| Crystal | Space group | Case | Method | Remark | Formation energy with the Fermi level at midgap [eV] |
|---|---|---|---|---|---|
| YSc5N6 | C2/m, No. 12 | N_i, in the growth that favours it most | r2SCAN with HSE06 band edges | further charges may be stable | 4.11 |
| SrCaTeSe | R3m, No. 160 | N_Te, in the growth that favours it most | r2SCAN+rVV10 with HSE06 band edges | further charges may be stable | 1.82 |
| CuAl3P2Se2 | P-4m2, No. 115 | Vac_Cu, in the growth that favours it most | r2SCAN with HSE06 band edges | - | 0.08 |
| LiMg4Os2H13 | P6_3/mmc, No. 194 | Mg_Li, in equilibrium with the phases into which the crystal would decompose | r2SCAN with HSE06 band edges | further charges may be stable | -0.54 |
| double perovskite Ba2InSbO6 | - | Ho_In, in the growth that favours it most | r2SCAN with HSE06 band edges | - | 0.03 |
| AgGa2AsSe2 | I-4m2, No. 119 | Se_As, in the growth that favours it most | r2SCAN+rVV10 with HSE06 band edges | - | 0.35 |
| CuP2Se | Pbca, No. 61 | N_Se, in the growth that favours it most | r2SCAN+rVV10 with HSE06 band edges | - | 2.83 |
| CdI2-type NiO2 | - | Vac_O, in equilibrium with the phases into which the crystal would decompose | r2SCAN+rVV10 with HSE06 band edges | - | 2.04 |
| CaGaO(BO3) | Ccc2, No. 37 | Si_Ga, in the growth that favours it most | r2SCAN with HSE06 band edges | - | -0.49 |
| zinc blende CdS | F-43m, No. 216 | W_i, in the growth that favours it most | r2SCAN with HSE06 band edges | further charges may be stable | 4.37 |
| Ag2InBS4 | I-4, No. 82 | H_i, in the growth that favours it most | r2SCAN with HSE06 band edges | - | 1.46 |
| Dy2ZnS4 | Pnma, No. 62 | Vac_Zn, in the growth that favours it most | r2SCAN with HSE06 band edges | - | 0.71 |
| Mg2TaN3 | C2/m, No. 12 | H_i, in the growth that favours it most | r2SCAN with HSE06 band edges | - | 0.87 |
| ZnAl2O4 spinel | Fd-3m, No. 227 | Zn_i, in the growth that favours it most | r2SCAN with HSE06 band edges | further charges may be stable | 3.56 |
| Bi6MgO8(SO4)2 | C2 | Al on Mg's site, in the growth that favours it most | r2SCAN with HSE06 band edges | - | 0.03 |
| wurtzite GaN | P63mc | interstitial Au, in the growth that favours it most | r2SCAN with HSE06 band edges | further charges may be stable | 7.53 |
| HP2-SiS2 | P21/c | O on S's site, site 4e at 0.41 0.14 0.58, in the growth that favours it most | r2SCAN with HSE06 band edges | - | 0.53 |
| Cu3POSe3 | Cm, No. 8 | Vac_Cu, site 4b at 0.17 0.28 0.59, in the growth that favours it most | r2SCAN with HSE06 band edges | - | -0.55 |